| crystal | symmetry | method | remark | result |
|---|---|---|---|---|
| monoclinic TaNb3C4 | C2/m, No. 12 | PBEsol | - | unit-cell volume 175.9 Å³; number of atoms in the cell 16 |
| cubic Cr23C6 | Fm-3m, No. 225 | r2SCAN | - | volume of the conventional unit cell 1231 Å³; number of atoms in the cell 116 |
| cubic VRuSi | F-43m, No. 216 | LDA | - | unit cell volume 178.9 Å³; number of formula units Z 4 |
| Ca2Mg2Au4AlGa | C222 | HSE06 | - | cell volume (20 atoms) 429.7 Å³; volume per atom 21.48 Å³ |
| tetragonal Cr8BC3 | P422, No. 89 | SevenNet-l3i5 (machine-learned potential) | - | cell volume V (Z = 1) 109.5 Å³ |
| triclinic Mn2Pt3Ni3 | P1, No. 1 | PBEsol | - | conventional cell volume 101.9 Å³; number of formula units Z 1 |
| monoclinic CuGe2As3 | Cc, No. 9 | r2SCAN | - | unit cell volume (24 atoms) 527.0 Å³; volume per atom 21.96 Å³ |
| monoclinic HfTiW2As4 | Cm, No. 8 | PET-OMAD-S (machine-learned potential) | - | volume of the unit cell 544.5 Å³; number of formula units Z 4 |
| trigonal Cu2STe | P3m1, No. 156 | PBEsol | - | unit cell volume (8 atoms) 160.8 Å³ |
| BaLu2O4 | Cmcm | r2SCAN | - | unit cell volume 420.0 Å³; number of formula units Z 4 |
| BaMg2Sb2 | P-3m1 | HSEsol | - | cell volume V (Z = 1) 157.9 Å³; volume per atom 31.59 Å³ |
| hexagonal SrMgGa4 | P-6m2, No. 187 | HSE06 | - | unit cell volume 128.6 Å³; number of formula units Z 1; volume per atom 21.43 Å³ |
| orthorhombic SrCaNi2H6 | Amm2, No. 38 | r2SCAN | - | unit cell volume 217.8 Å³; number of atoms in the cell 20; volume per atom 10.89 Å³ |
| trigonal B3AlP4 | P3m1, No. 156 | LDA | - | cell volume V (8 atoms) 105.3 Å³ |
| orthorhombic Ba2GdInTe5 | Cmc2_1, No. 36 | r2SCAN+rVV10 | - | unit-cell volume (Z = 4) 1311 Å³ |
| trigonal Sc3N2S | P-3m1, No. 164 | r2SCAN | - | volume of the unit cell (6 atoms) 79.74 Å³ |
| LiCa3Fe12Ti16O48 | Fmm2 | r2SCAN+U | - | unit-cell volume 3338 Å³; number of atoms in the cell 320; volume per atom 10.43 Å³ |
| tetragonal MgZr3Co2 | P4/mmm, No. 123 | PET-OMat-S (machine-learned potential) | - | conventional cell volume (Z = 1) 110.2 Å³ |
| NiAs-type TiAs | P6_3/mmc, No. 194 | r2SCAN+rVV10 | - | unit cell volume (Z = 2) 70.14 Å³; volume per atom 17.53 Å³ |
| orthorhombic MgHgZnSe3 | Imm2, No. 44 | PBEsol | - | unit cell volume (Z = 2) 308.8 Å³ |
| La2GeBr2 | R-3m | PET-OMAD-S+D3(BJ) (machine-learned potential) | - | cell volume (hexagonal axes) 457.5 Å³; number of formula units Z 3 |
| orthorhombic Ba6Pd2Pt | Pnnm, No. 58 | r2SCAN | - | unit cell volume 808.0 Å³; number of atoms in the cell 18 |
| cubic Zn4SeS3 | P-43m, No. 215 | AM05 | - | unit cell volume 164.4 Å³; number of atoms in the cell 8 |
| Sr2FeNbO6 | C2/m | BLYP | not the ground state | unit cell volume (20 atoms) 265.5 Å³ |